First-principles data

Compound; Symmetry; Case; Method; Remark; Result
In8As2Se9; P3; -; r2SCAN+rVV10; -; "shear modulus 13 GPa; Young's modulus 32 GPa"
In4Te3; Pnnm; -; GGA-PBEsol; -; bulk modulus 32 GPa
Al2InP3; P6322; biaxially strained by -2.4% in the (10-10) plane; GFN1-xTB (tight binding); -; "energy relative to the unstrained cell 6.581 meV/atom; mean in-plane stress, positive in tension -2.393 GPa"
B3N2As; P3m1; -; GGA-PBEsol; -; density of states within about 0.2 eV of the Fermi level 0.107 states/eV per atom
HfZrTiS6; P3m1; [11-20] axis strained uniaxially by +0.75%; PET-OMat-S+D3(BJ) (machine-learned potential); -; "energy relative to the unstrained cell 0.416 meV/atom; uniaxial stress, positive in tension 0.935 GPa"
1L-lanthanum oxybromide/1L-hafnium trisulfide; -; -; r2SCAN+rVV10 with HSE06 band edges; this method failed a lab check: barrier for holes; hole barrier from the lower sheet into the upper 1.34 eV
K2Cu3CdF12; R-3m; -; r²SCAN; -; "mean Bader charge (K) 0.94 e; mean Bader charge (Cu) 1.67 e; mean Bader charge (Cd) 1.53 e; mean Bader charge (F) -0.70 e"
La2Pt4GaSi3; P-4m2; -; r²SCAN; -; bulk modulus 148 GPa